Simulation summary

Crystal; Symmetry; Case; Functional; Remark; Result
YSn3Se6; P21/m; -; r2SCAN+rVV10; -; "electrons per atom (filled shells, Y 4d) 1.8; electrons per atom (filled shells, Sn 5s) 1.6; band centre from the Fermi level (filled shells, Sn 5s) -6.73 eV; electrons per atom (filled shells, Sn 5p) 1.9; electrons per atom (filled shells, Se 4p) 4.5; band centre from the Fermi level (filled shells, Se 4p) -3.04 eV"
CaNiGe; P21/c, No. 14; (20-1)-oriented surface, nonmagnetic calculation; DFT (r2SCAN); -; work function 3.02 eV
CaFe4(PO4)4; P-1, No. 2; -; r2SCAN+U; -; "energy above hull 71 meV/atom; density 3.15 g/cm³"
alpha-cristobalite GeO2; -; fluorine-for-oxygen substitution; r2SCAN with HSE06 band edges; -; "zero phonon line (hole capture at charge -1) 3.46 eV; relaxation energy (hole capture at charge -1) 1.89 eV; mean phonon energy (hole capture at charge -1) 36 meV; lower bound on the Huang Rhys factor (hole capture at charge -1) 53.1; classical barrier to nonradiative capture (hole capture at charge -1) 0.32 eV; emission peak if radiative (hole capture at charge -1) 1.56 eV"
rhombohedral YOCl; -; -; r2SCAN+rVV10; -; "electrons per atom (filled shells, Y 4d) 1.2; band centre from the valence band top (filled shells, Y 4d) -2.15 eV; electrons per atom (filled shells, O 2p) 4.9; band centre from the valence band top (filled shells, O 2p) -1.64 eV; electrons per atom (filled shells, Cl 3p) 5.4; band centre from the valence band top (filled shells, Cl 3p) -1.47 eV"
Yb2RuB6; Pbam, No. 55; -; DFT (r2SCAN); -; states at Fermi level with spin-orbit coupling 0.83 per eV per atom
La2GeMoO8; I-4, No. 82; -; DFT (r2SCAN); -; distance to the next valence band 0.00 eV
Cs6SI2Cl2; C2/m, No. 12; -; r2SCAN+rVV10; -; "electrons per atom (filled shells, Cl 3p) 5.8; band centre from the valence band top (filled shells, Cl 3p) -2.99 eV"
NiSi2/Si(110) Schottky junction, with segregated W; -; -; r2SCAN with HSE06 band edges; this method failed its lab check; "electron barrier 0.29 eV; hole barrier 0.83 eV"
Ti4NiC2; Cmcm, No. 63; aluminum-for-nickel substitution, 1/6 substitution; DFT-PBEsol; -; density of states within about 0.4 eV of the Fermi level 0.619 states/eV per atom
YNiCuZn; R3m, No. 160; -; PET-OMat-S (machine-learned potential); -; "elastic constant C44 25.79 GPa; Poisson's ratio (Hill average) 0.322; longitudinal speed of sound in a polycrystal 4.278 km/s; transverse speed of sound in a polycrystal 2.190 km/s; elastic Debye temperature 283.6 K"
TmAgSi; P-62m, No. 189; -; hybrid DFT (HSE06); -; "undoped Seebeck coefficient with scattering by density of states (300 K) -21 μV/K; undoped Seebeck coefficient with scattering by density of states (600 K) -30 μV/K; undoped Seebeck coefficient with scattering by density of states (900 K) -27 μV/K"
Co5Ni2Si2Ge2; P3m1, No. 156; +2% uniaxial deformation along [11-20], cell otherwise fixed; DFT-PBEsol; doubtful; energy relative to the unstrained cell 4.398 meV/atom
Nb2Ru3Ge2; R3m, No. 160; (01-15)-oriented surface, terminated by Nb over Ru and Ge and, on the other side, terminated by Ge over Ru and Nb; DFT (r2SCAN); -; "mean surface energy 2.25 J/m²; mean tensile surface stress averaged over directions 2.2 N/m"
C16H16FN3O4; P-1, No. 2; -; r2SCAN+rVV10; -; theoretical least direct gap 3.06 eV
MnZn2Ga; I4/mmm, No. 139; -; DFT (r2SCAN); -; "colour CIELAB (L*) 82; colour CIELAB (a*) -5; colour CIELAB (b*) -3; colour CIELAB (C*) 6"